First-principles data

When interstitial Mn (Mn(i)) diffusion in orthorhombic Mn5Ga3 in Cmmm (path: the easiest) is calculated with r2SCAN on a learned potential's paths, the diffusion energy barrier is 0.48 eV.

When cubic NbAgCo4 in F-43m is calculated with LDA, the enthalpy of formation is -0.06 eV atom⁻¹.

We ran r2SCAN with HSE06 band edges on ErSi on Si(111), with segregated H (remark: this method failed its lab check; 4f levels left out) and found that its Φ_Bn is 0.46 eV and its Φ_Bp is 0.66 eV.

We ran r2SCAN+U on trigonal Sr3Mn2TiO9 in P-3m1 and found that its root-mean-square displacement of strontium along the c axis at 298 K is 0.072 angstrom, its r.m.s. amplitude of thermal vibration of Sr transverse to the c-axis at T = 298 K is 0.072 angstrom, its root-mean-square displacement of manganese along the c axis at 298 K is 0.050 angstrom, its r.m.s. amplitude of thermal vibration of Mn transverse to the c-axis at T = 298 K is 0.049 angstrom, its root-mean-square displacement of titanium along the c axis at 298 K is 0.057 angstrom and its r.m.s. amplitude of thermal vibration of Ti transverse to the c-axis at T = 298 K is 0.057 angstrom.

We ran r²SCAN on tetragonal V4Rh5Pt4 in I4/m and found that its m(V) is 0.79 Bohr magnetons.

We ran r2SCAN shifted to the HSE06 gap+SOC on hexagonal SbTeCl in P6_3mc and found that its refractive index at 589 nm (E ⊥ c) is 4.30 and its n (E ∥ c, λ = 589 nm) is 3.39.

When a random mixed crystal of LaScxPd1−xO3 (x = 0.75) in Pnma is calculated with r²SCAN, the mean absolute spin magnetic moment within Pd atomic spheres is 0.39 Bohr magnetons.

We ran r²SCAN on cubic CuAl2O4 (copper(II) aluminate) in Fd-3m and found that its DOS at E_F is 0.068 per eV per atom.

We ran r²SCAN on YMg4Pt2 in P42/mnm and found that its DOS at E_F is 0.51 per eV per atom.

We ran r²SCAN on the (01-12) face of rhombohedral Cr2(CN2)3 (chromium(III) carbodiimide) in R-3c (top layer N, then C) and found that its Cr magnetic moment (topmost sites, within atomic spheres) is 2.44 Bohr magnetons.

When tetragonal HfPt4Cu3 in I4/mmm is calculated with r²SCAN, the V/N is 14.5 A^3/atom.

When orthorhombic Sc3Ru2Pt in Cmmm is calculated with r2SCAN+rVV10, the enthalpy of formation is -0.91 eV atom⁻¹.

When orthorhombic BaAl4O7 in Pnma (absolute temperature 300 K) is calculated with r²SCAN, the phonon thermal conductivity is 2.1 W/m·K, the phonon thermal conductivity of the isotopically pure crystal is 2.2 W/m·K, the lattice thermal conductivity at a crystallite size of 100 nm is 2.1 W/m·K, the phonon thermal diffusivity D_ph is 1.0 mm²/s, the isochoric heat capacity per unit volume is 2.07 MJ/(m³ K) and the heat-capacity-weighted mean anharmonic linewidth relative to frequency (%) is 3.4.

We ran r²SCAN on orthorhombic Ti5Ir6Al in Immm and found that its ρλ figure of merit along the worst transport axis is 54.0 ×10⁻¹⁶ Ω m².

When La3Mg3Au2In in P-62m is calculated with r²SCAN, the calculated band gap in the presence of spin-orbit coupling is 0.00 eV.

When the Ca(Y)–Ge(Y) center in cubic yttrium(III) oxide is calculated with PBE0 (remark: some electrons of Ca_Y–Ge_Y(-3) may be the host's own), the triple acceptor level (2-/3-) above E_v is 5.72 eV.

When Au on Al's site in amorphous Al2O3 (mean over sites) is calculated with HSE06 (remark: this method missed its lab check; a learned potential made the glass; only 3 of 6 sites gave a value; often inside a band), the E_vert(0→+1) referenced to the valence band maximum is -0.31 eV and the E_CBM − ε_vert(0→+1) is 5.78 eV.

When hexagonal Sr2ZnGe3 in P6_3/mmc is calculated with r²SCAN, the ρλ figure of merit along the worst transport axis is 305 ×10⁻¹⁶ Ω m².

We ran r2SCAN+SOC on holes in monoclinic Li3Ba2TaN4 in C2/c and found that its S (300 K, doping 1e+18 cm⁻³) is 725 μV/K, its S (300 K, doping 1e+19 cm⁻³) is 527 μV/K, its S (300 K, doping 1e+20 cm⁻³) is 331 μV/K and its S (300 K, doping 1e+21 cm⁻³) is 152 μV/K.

When holes in orthorhombic Cs2LiVO4 in Cmc2_1 is calculated with HSE06+SOC (remark: The holes are so heavy that they may hop rather than move in bands, which the calculation assumes), the S (300 K, doping 1e+18 cm⁻³) is 768 μV/K, the S (300 K, doping 1e+19 cm⁻³) is 569 μV/K, the S (300 K, doping 1e+20 cm⁻³) is 371 μV/K and the S (300 K, doping 1e+21 cm⁻³) is 173 μV/K.

When Na2UTaO6 in P4mm is calculated with r2SCAN+U shifted to the HSE06 gap, the n(0) is 1.96, the electronic part of the relative permittivity (ε_el) is 3.84, the index of refraction at 589 nm is 2.00, the zero-frequency electronic birefringence Δn(0) is 0.007, the 589 nm birefringence is 0.005 and the Abbe number V_d is 29.

We ran r2SCAN+rVV10 on P6_3/mmc Zr2N2S(0001) on an I-42d AgAlS2(110) substrate and found that its W_sep is 0.99 J/m^2, its minimum atom–atom distance between film and substrate is 1.87 angstrom and its interface dipole potential is -0.99 eV.

We ran r²SCAN on tetragonal Ti5FeSb2 in I4/mcm and found that its log-log slope of magnetic moment versus volume is 1.60 and its modulus of hydrostatic compression is 122 GPa.

When amorphous Zn50Ge26Si24 oxide is calculated with r2SCAN+rVV10 (remark: a learned potential made the glass; this method failed its lab check; its conductivities tend to be low), the harmonic (Allen-Feldman) thermal conductivity at 600 K is 0.751 W/m·K.